Crystal  Symmetry  Case  Method  Remark  Formation energy with Fermi level in mid gap [eV]
strontium magnesium sulfide SrMg2S3  P-3m1, trigonal  Mg-on-Sr antisite, under the most favorable growth conditions for the defect  r2SCAN with HSE06 band edges  -  -0.01
thallium lutetium telluride TlLuTe2  R-3m, rhombohedral  Mg incorporated on the Lu sublattice, under the most favorable growth conditions for the defect  r2SCAN+rVV10 with HSE06 band edges  Its formation energy is below zero at every Fermi level, so either the crystal takes up this defect in bulk, or a competing phase that would limit it isn't listed  -0.71